According to r²SCAN, BaYAgS3 (space group Cmcm, #63) has a heat capacity Cv at 50 K of 51.0 J/(mol K), a heat capacity Cv at 100 K of 97.2 J/(mol K), a heat capacity Cv at 200 K of 131.4 J/(mol K), a heat capacity Cv at 298 K of 141.0 J/(mol K), a heat capacity Cv at 600 K of 147.6 J/(mol K) and a heat capacity Cv at 1000 K of 148.8 J/(mol K).
At the r²SCAN level, TbNb6Sn6 (space group P6/mmm) (remark: 4f levels left out) shows an energy above hull (E_hull) of 0.0 meV per atom, a total DOS at the Fermi energy of 0.17 per eV per atom, a γ_band of 5.2 mJ/(mol K²), a calculated density of 8.53 g/cm³ and a formation enthalpy with spin-orbit coupling of -0.364 eV atom⁻¹.
At the r²SCAN level, Er(SeO3)Cl (space group Pnma, #62) shows a phonon entropy at 50 K of 18.6 J/(mol K), a phonon entropy at 100 K of 54.0 J/(mol K), a phonon entropy at 200 K of 114.0 J/(mol K), a phonon entropy at 298 K of 159.0 J/(mol K), a phonon entropy at 600 K of 250.8 J/(mol K) and a phonon entropy at 1000 K of 323.4 J/(mol K).
At the r²SCAN level, trigonal Rb2GeF6 shows a phonon entropy at 50 K of 36.9 J/(mol K), a phonon entropy at 100 K of 96.3 J/(mol K), a phonon entropy at 200 K of 190.8 J/(mol K), a phonon entropy at 298 K of 261.9 J/(mol K), a phonon entropy at 600 K of 404.1 J/(mol K) and a phonon entropy at 1000 K of 515.7 J/(mol K).
At the r²SCAN level, Sc2InSe4 (space group Cmcm, #63) shows a phonon entropy at 50 K of 42.0 J/(mol K), a phonon entropy at 100 K of 109.2 J/(mol K), a phonon entropy at 200 K of 209.3 J/(mol K), a phonon entropy at 298 K of 274.4 J/(mol K), a phonon entropy at 600 K of 394.1 J/(mol K) and a phonon entropy at 1000 K of 482.3 J/(mol K).
At the GGA-PBEsol level, CaMg2Sb2 (space group P-3m1, #164) shows a lowest q = 0 optical phonon frequency ν_opt (minus sign if imaginary) of 77.60 cm⁻¹, an αV/3 (300 K) of 14.29 ppm/°C, an α⊥c(300 K) of 12.27 ppm/°C, an αc at 300 K of 18.33 ppm/°C, a thermodynamic Grüneisen parameter γth at 300 K of 1.290 and a heat capacity Cp at 300 K of 120.20 J/(mol K).
According to PBEsol+DMFT, TiAl2 (space group P63/mmc, #194) has an electronic specific heat coefficient Cel/T of 2.526 mJ/(mol K²).
According to r²SCAN, YMgPd4 (space group F-43m, #216) has an energy above hull (E_hull) of 129 meV per atom, an E_coh of 4.40 eV atom⁻¹, a total DOS at the Fermi energy of 0.41 per eV per atom, a γ_band of 5.76 mJ/(mol K²) and a calculated density of 8.41 g/cm³.
At the r²SCAN level, Ta2Nb3Mo2 (space group C2/m, #12) shows an energy above hull (E_hull) of 27 meV per atom, an E_coh of 6.73 eV atom⁻¹, a total DOS at the Fermi energy of 0.91 per eV per atom, a γ_band of 15.05 mJ/(mol K²), a calculated density of 11.44 g/cm³ and a formation enthalpy with spin-orbit coupling of -0.091 eV atom⁻¹.
At the r²SCAN level, La3Pd (space group Pnma, #62) shows an energy above hull (E_hull) of 8 meV per atom, an E_coh of 4.41 eV atom⁻¹, a total DOS at the Fermi energy of 0.95 per eV per atom, a γ_band of 8.92 mJ/(mol K²) and a calculated density of 6.74 g/cm³.
At the r²SCAN level, MgAg3Ga3 (space group R-3, #148) shows an energy above hull (E_hull) of 51 meV per atom, an E_coh of 2.72 eV atom⁻¹, a total DOS at the Fermi energy of 0.22 per eV per atom, a γ_band of 3.64 mJ/(mol K²) and a calculated density of 6.94 g/cm³.
At the r²SCAN level, HfSe (space group Pnma, #62) shows an energy above hull (E_hull) of 100 meV per atom, an E_coh of 5.68 eV atom⁻¹, a total DOS at the Fermi energy of 0.27 per eV per atom, a γ_band of 1.28 mJ/(mol K²), a calculated density of 10.8 g/cm³ and a formation enthalpy with spin-orbit coupling of -1.226 eV atom⁻¹.
According to r²SCAN+rVV10, non-crystalline GeSbSe (atomic ratio Ge:Sb:Se = 38:29:33) (remark: a learned potential made the glass) has a vibrational entropy at 300 K of 5.02 k_B per atom and a vibrational zero-point energy of 24.6 meV per atom.
According to r²SCAN+rVV10, Y3ZnTe (space group C2/m, #12) has an energy above hull (E_hull) of 51 meV per atom, an E_coh of 4.20 eV atom⁻¹, a total DOS at the Fermi energy of 0.54 per eV per atom, a γ_band of 6.35 mJ/(mol K²), a calculated density of 5.66 g/cm³ and a formation enthalpy with spin-orbit coupling of -0.755 eV atom⁻¹.
At the r²SCAN level, L12 Mn3Rh (space group Pm-3m) shows a phonon entropy at 50 K of 7.6 J/(mol K), a phonon entropy at 100 K of 34.8 J/(mol K), a phonon entropy at 200 K of 86.4 J/(mol K), a phonon entropy at 298 K of 122.4 J/(mol K), a phonon entropy at 600 K of 189.6 J/(mol K) and a phonon entropy at 1000 K of 240.4 J/(mol K).
At the r²SCAN+rVV10 level, non-crystalline La–O–Nb–B–Si–Mg (4.3 at.% La, 57.3 at.% O, 2.3 at.% Nb, 12.8 at.% B, 2.7 at.% Si and 20.6 at.% Mg) (remark: a learned potential made the glass) shows a vibrational entropy at 300 K of 1.94 k_B per atom and a vibrational zero-point energy of 90.9 meV per atom.
At the r²SCAN level, MgZn7Ga12 (space group R-3) shows an energy above hull (E_hull) of 109 meV per atom, an E_coh of 2.22 eV atom⁻¹, a total DOS at the Fermi energy of 0.34 per eV per atom, a γ_band of 15.8 mJ/(mol K²) and a calculated density of 6.29 g/cm³.
According to r²SCAN+DMFT at 600 K with a fixed double counting, Ta2Cr3B4 (space group C2/m, #12) (double counting: fixed, bands: r2scan, kelvin: 600) has a minimum of the magnetic-ion character at the VBM and at the CBM (DMFT, 0 if gapless or if the gap is set by a wide band) of 0.00 % and an electronic heat capacity coefficient by DMFT of 16.74 mJ/(mol K²).
At the r²SCAN+rVV10 level, Cs3Sb2Br9 (space group P-3m1) shows a heat capacity Cv at 50 K of 237 J/(mol K), a heat capacity Cv at 100 K of 307 J/(mol K), a heat capacity Cv at 200 K of 336 J/(mol K), a heat capacity Cv at 298 K of 343 J/(mol K), a heat capacity Cv at 600 K of 347 J/(mol K) and a heat capacity Cv at 1000 K of 349 J/(mol K).
At the GGA-PBEsol level, GaB2As2Sb (space group I-4m2, #119) shows a lowest q = 0 optical phonon frequency ν_opt (minus sign if imaginary) of 85.47 cm⁻¹, an αV/3 (300 K) of 5.391 ppm/°C, a thermodynamic Grüneisen parameter γth at 300 K of 0.845, a heat capacity Cp at 300 K of 121.92 J/(mol K) and an entropy at 298.15 K of 141.48 J/(mol K).
At the PBEsol+DMFT level, Ni2B (space group P63/mmc, #194) shows an electronic specific heat coefficient Cel/T of 5.136 mJ/(mol K²).
According to PBEsol+DMFT at 600 K with a fixed double counting, CaCo2P2 (space group P4/nmm, #129) has a minimum of the magnetic-ion character at the VBM and at the CBM (DMFT, 0 if gapless or if the gap is set by a wide band) of 0.00 % and an electronic heat capacity coefficient by DMFT of 14.5 mJ/(mol K²).
At the r²SCAN, harmonic, at constant volume level, Sr7In3O2 (space group Cmmm, #65) shows a Cv (r2SCAN, harmonic, T = 298 K) of 288 J/(mol K).
At the r²SCAN level, Ba2SrO3 (space group P-3m1, #164) shows a lowest q = 0 optical phonon frequency ν_opt (minus sign if imaginary) of 57.27 cm⁻¹, an αV/3 (300 K) of 13.47 ppm/°C, an α⊥c(300 K) of 13.55 ppm/°C, an αc at 300 K of 13.29 ppm/°C, a thermodynamic Grüneisen parameter γth at 300 K of 1.689 and a heat capacity Cp at 300 K of 141.78 J/(mol K).
According to PBEsol+DMFT, WMo3P6SbAs (space group Cm) has an electronic specific heat coefficient Cel/T of 5.21 mJ/(mol K²).
At the r²SCAN level, YScCu2Sn2 (space group P3m1, #156) shows an energy above hull (E_hull) of 18 meV per atom, an E_coh of 4.37 eV atom⁻¹, a total DOS at the Fermi energy of 0.14 per eV per atom, a γ_band of 1.98 mJ/(mol K²), a calculated density of 6.80 g/cm³ and a formation enthalpy with spin-orbit coupling of -0.627 eV atom⁻¹.
At the r²SCAN level, Ca2AuGe2Si (space group Fmmm, #69) shows an energy above hull (E_hull) of 5 meV per atom, an E_coh of 4.01 eV atom⁻¹, a total DOS at the Fermi energy of 0.14 per eV per atom, a γ_band of 1.98 mJ/(mol K²), a calculated density of 5.64 g/cm³ and a formation enthalpy with spin-orbit coupling of -0.686 eV atom⁻¹.
According to PBEsol+DMFT, Mn2Ga2Si (space group P-3m1, #164) ((0001)-plane biaxial strain: -1%) has an electronic specific heat coefficient Cel/T of 54.10 mJ/(mol K²).
At the r²SCAN level, Cu5Au6Zn (space group P2/m) shows an energy above hull (E_hull) of 0.0 meV per atom, an E_coh of 3.54 eV atom⁻¹, a total DOS at the Fermi energy of 0.29 per eV per atom, a γ_band of 8.2 mJ/(mol K²), a calculated density of 14.73 g/cm³ and a formation enthalpy with spin-orbit coupling of -0.101 eV atom⁻¹.
According to r²SCAN, Co7Si (space group Fm-3m) has an energy above hull (E_hull) of 53 meV per atom, an E_coh of 4.79 eV atom⁻¹, a total DOS at the Fermi energy of 0.54 per eV per atom, a γ_band of 10.24 mJ/(mol K²) and a calculated density of 8.46 g/cm³.
At the GGA-PBEsol level, InAl5As6 (space group R3, #146) shows a lowest q = 0 optical phonon frequency ν_opt (minus sign if imaginary) of 57.62 cm⁻¹, an αV/3 (300 K) of 3.676 ppm/°C, a thermodynamic Grüneisen parameter γth at 300 K of 0.485, a heat capacity Cp at 300 K of 269.2 J/(mol K) and an entropy at 298.15 K of 356.2 J/(mol K).
In experiments on Ni3Si2 (orthorhombic, Cmc21), the density is 6.75 g/cm³. At the r²SCAN level, Ni3Si2 (space group Fdd2, #43) shows an energy above hull (E_hull) of 80 meV per atom, an E_coh of 5.09 eV atom⁻¹, a total DOS at the Fermi energy of 0.29 per eV per atom, a γ_band of 3.40 mJ/(mol K²) and a calculated density of 7.19 g/cm³.